According to PET-OMat-S (machine-learned potential), La3Ru2Al3 (C2/m) has a cell volume of 383.2 Å³ and a number of atoms in the cell of 16. At the DFT-r2SCAN level, Cd$_3$SeTe$_2$ (P3m1) shows a conventional cell volume of 198.3 Å³ and a number of formula units Z of 1. At the SevenNet-0+D3(BJ) (machine-learned potential) level, α-SnCsI$_3$ shows a unit cell volume (Z = 1) of 233.6 Å³. According to DFT-PBEsol, Pd$_2$CoZr$_3$Ge$_3$ (Amm2) has a unit cell volume (18 atoms) of 291.6 Å³. At the DFT-PBEsol level, TiGeO$_4$ (Pmn2$_1$) shows a cell volume (12 atoms) of 118.8 Å³. At the DFT-HSE06 level, SnNi$_4$Lu (F-43m) shows a unit-cell volume (24 atoms) of 334.4 Å³. According to DFT-r2SCAN, Mn$_3$CP (Cmcm) has a cell volume (20 atoms) of 219.8 Å³. According to DFT-PBE, ramsdellite MnO$_2$ (Pnma) has a cell volume V of 122.6 Å³ and a number of formula units Z of 4. At the r2SCAN0 level, CuGa3As2Se2 (P-4m2) shows a conventional cell volume of 176.7 Å³, a number of formula units Z of 1 and a volume per atom of 22.09 Å³. According to PET-OMat-S+D3(BJ) (machine-learned potential), NbKSe$_2$ (P6$_3$/mmc) has a volume of the conventional unit cell (8 atoms) of 179.3 Å³ and a volume per atom of 22.41 Å³. According to HSE06+D3, orthorhombic Cr$_7$C$_3$ has a unit cell volume (Z = 4) of 419.6 Å³. According to HSE06+D3, BiSc$_2$SbSe$_6$ (Cm) has a conventional cell volume (Z = 2) of 520.9 Å³ and a volume per atom of 26.04 Å³.